Computed values

formula  symmetry  functional  result
Zr3W2  I4/mmm  rMS-RPBEl  cell volume V 196.6 Å³; number of atoms in the cell 10; volume per atom 19.66 Å³
Co3FeGaSe6  P6_3  r2SCAN  volume of the unit cell 504.2 Å³; number of formula units Z 2
MgCd3Se4  P3m1  LDA  conventional cell volume 212.8 Å³; number of atoms in the cell 8
SiS2  I4/mcm  rev-vdW-DF2  unit cell volume (12 atoms) 309.5 Å³; volume per atom 25.79 Å³
CoNi  R-3m  PBEsol  conventional cell volume (hexagonal axes) 124.5 Å³; number of atoms in the cell 12
ScAgO2  P6_3/mmc  vdW-DF-cx  unit cell volume (8 atoms) 109.7 Å³
TiRhCu2  P4/mmm  WC  unit-cell volume 52.08 Å³; number of atoms in the cell 4
Zr3CN2  C2/m  r²SCAN+D3(BJ)  unit cell volume 294.3 Å³; number of formula units Z 4
Ge5Se5S  Cm  SOGGA  cell volume (Z = 2) 463.1 Å³
Cd3HgTe4  R3m  Stillinger-Weber (force field)  unit cell volume (hexagonal axes) 813.9 Å³; number of formula units Z 3
Cd2Be3S4Te  R3m  PET-OMat-S (machine-learned potential)  conventional cell volume (hexagonal axes) 601.9 Å³; number of atoms in the cell 30; volume per atom 20.06 Å³
ScAuAg2  P4mm  r²SCAN+SOC  conventional cell volume (4 atoms) 73.30 Å³